DFT results

HSE06 with spin–orbit coupling run on SnCdCu2Te2Se2 (Fmm2), n-type carriers finished: maximum S²σ/τ at 300 K = 2.7 ×10¹⁰ W/(m K² s), maximum S²σ/τ at 600 K = 7.7 ×10¹⁰ W/(m K² s), maximum S²σ/τ at 900 K = 14 ×10¹⁰ W/(m K² s)